Computed values

1. Zr2HgIn3 (space group Cmmm), (130) surface: r2SCAN surface energy γ 1.21 J/m2